{"compound": "hexagonal Be2SiC2", "space_group": "P63cm, #185", "method": "DFT (r2SCAN)", "cell volume V (Z = 6) [Å³]": 250.8}